r2SCAN gives cubic ScTiRhPt (F-43m, no. 216) a L* of 65, an a* value of 14, a colour coordinate b* of 2 and a CIELAB chroma C* of 14.